Crystal & Symmetry & System & experimental value & Method & Remark & Result \\
\hline
CaNbRh & P4/nmm & - & - & r²SCAN+rVV10 & - & reflectance (450 nm) 53 %; reflectance (550 nm) 61 %; reflectance (633 nm) 59 %; reflectance (650 nm) 57 % \\
Au8Al & I4/mmm, tetragonal & - & - & DFT (r2SCAN) & - & states at Fermi level with spin-orbit coupling 0.30 per eV per atom \\
Y2SbS3 & P-3m1, trigonal & - & - & r²SCAN+rVV10 & - & shear modulus 17 GPa; Young's modulus 43 GPa \\
CaSc3Fe & Pm-3m, cubic & - & - & DFT (r2SCAN) & - & reflectance (450 nm) 59 %; reflectance (550 nm) 53 %; reflectance (633 nm) 55 %; reflectance (650 nm) 55 % \\
ZrAsO4 & Cm, monoclinic & absolute temperature 300 K & - & DFT (r2SCAN) & - & frequency below which heat is carried (50%) 59 cm-1; frequency below which heat is carried (90%) 163 cm-1 \\
Ca8Cu2In & C2/m & - & - & DFT (r2SCAN) & - & states at the Fermi level 0.60 per eV per atom \\
CsBiSTe & R3m & - & - & PBEsol+D3(BJ) & - & mean electron mass 0.16 electron masses \\
Hf3VCN3 & Pmmm, orthorhombic & using the Hf3TiCN3 cell parameters & - & SCAN+rVV10 & doubtful: the run may have ended in a false, metastable or unconverged electronic or spin state & net moment 0.0 μB per atom \\
ordered Cs0.4Na0.6Br & C2/m, monoclinic & using the Rb2Na3Br5 cell parameters & - & RS-DDH & - & computed smallest direct gap 6.899 eV \\
Li2MnI4 & I-42m & - & - & r²SCAN+U+rVV10 shifted to the HSE06 gap & - & onset of direct absorption at 1 per μm 4.60 eV; computed onset above band gap 0.11 eV; onset of direct absorption at 10 per μm 4.77 eV; direct absorption at 589 nm 0.00 per μm; efficiency of an ideal solar cell 0.5 μm thick by direct absorption 0.0 % \\
natrochalcite-type NaNi2Mo2O10H3 & - & - & - & hybrid DFT (HSE06) & - & sizes of the largest moments within atomic spheres (Ni) 1.72 μB \\
IrSeCl & P3m1, trigonal & - & - & r²SCAN+rVV10 & - & mean Bader basin volume (Ir) 17.0 Å³; mean Bader basin volume (Se) 23.1 Å³; mean Bader basin volume (Cl) 23.1 Å³ \\
Rb3KAg2Sb2 & Pm & - & - & r²SCAN+rVV10 & - & distance to the next valence band 0.11 eV \\
Zr5RhCu4 & P4/mmm, tetragonal & - & - & DFT (r2SCAN) & - & volume 17 Å³ per atom \\
GaAs(110)/AlAs(110) interface & - & - & the interface of GaAs with AlAs: valence band offset 0.5 eV (in size, film, approximate value, MBE grown) & hybrid DFT (HSE06) & - & valence offset (film less substrate) 0.55 eV \\
Ag2MgSnS3Se & Cm, monoclinic & - & - & DFT (LDA) & doubtful: the gap is so narrow that the bands may be inverted & mean electron mass 0.07 electron masses \\
kröhnkite (Na2Cu(SO4)2·2H2O) & - & - & - & r²SCAN+U & - & Curie Weiss temperature 1.2 K \\
Ba2As2Te5 & P21, monoclinic & - & - & r²SCAN+rVV10 & - & computed least direct gap with spin-orbit coupling 0.39 eV \\
Ti4As3 & I-43d, cubic & (110)-oriented surface & - & DFT (r2SCAN) & - & surface energy 1.5 J/m² \\
gallium sesquisulfide & R3m, rhombohedral & - & - & rev-vdW-DF2 & - & barrier to sliding 1.99 meV/Å²; barrier to sliding, at the harder gap if there are two 1.99 meV/Å² \\
ordered Cd0.25Zn0.75O & P3m1, trigonal & - & - & derived from HSE06, and from the study of doping limits (r²SCAN, against HSE06's band edges) & - & span between the two doping limits 3.13 eV \\
W4Al11 & P-1, triclinic & - & - & DFT (r2SCAN) & - & mean Bader basin volume (W) 33.8 Å³; mean Bader basin volume (Al) 9.2 Å³ \\
Ti2AlGe3 & Amm2 & - & - & DFT (r2SCAN) & - & net moment 0.0 μB per atom \\
CrTi2MoN4 & P3m1, trigonal & - & - & OFR2 & doubtful: it includes the strain energy of another functional's geometry & energy of formation -1.1 eV per atom \\